[r2SCAN] TiSnO4 [I41md]: volume = 11.3 Å³ per atom
[r2SCAN with HSE06 band edges] AgAlO2 [Pna21], Cl on O's site, site 4a at 0.12 0.17 0.44, in equilibrium with the phases into which the crystal would decompose: formation energy with Fermi level in mid gap = 2.52 eV
[PBEsol] Fe2CoPt3Ni2 [#160]: formation energy = 0.01 eV per atom
[SevenNet-0 (machine-learned potential)] Ba2MgO2I2 [#139]: bulk modulus = 14 GPa
[r2SCAN+rVV10] CsAgTe [P-6m2]: electron mass (in the ab plane) = 0.092 m_e, electron mass (along c) = 0.48 m_e
[r2SCAN] Mn2Al5 [#194]: mean Bader basin volume (Mn) = 21.9 Å³, mean Bader basin volume (Al) = 11.7 Å³
[r2SCAN+rVV10] K2TcI2Br4 [#12]: mean Bader basin volume (K) = 22.8 Å³, mean Bader basin volume (Tc) = 14.5 Å³, mean Bader basin volume (I) = 45.5 Å³, mean Bader basin volume (Br) = 37.0 Å³
[r2SCAN] RePt3 [#194]: formation energy = 0.04 eV per atom